DFT results

YIrSi [Pnma] | r²SCAN | avg. Im ε$_{inter}$ for λ from 800 to 2500 nm 22
P6$_{3}$/mmc MoS$_{2}$(0001) covered by F-43m CdSe(111)A | r²SCAN+rVV10 with HSE06 band edges | valence band offset ΔE$_{v}$ (positive if lower in the substrate) 0.446 eV | conduction band offset ΔE$_{c}$ (positive if lower in the substrate) 0.390 eV
HfPd$_{7}$ [No. 139] | r²SCAN (remark: metallic, and in good metals electrons carry most of the heat) | Pugh's ductility index (B/G) 2.64 | P-wave velocity V$_{P}$ 4.72 km/s | transverse speed of sound 2.37 km/s | average sound velocity 2.66 km/s | θ$_{Debye}$ 318 K | lower limit of lattice thermal conductivity 0.85 W/(m·K)
BaTm$_{2}$CoO$_{5}$ [No. 62] | r²SCAN+U | avg. Bader charge (Ba) 1.53 e | avg. Bader charge (Tm) 2.16 e | avg. Bader charge (Co) 1.26 e | avg. Bader charge (O) -1.42 e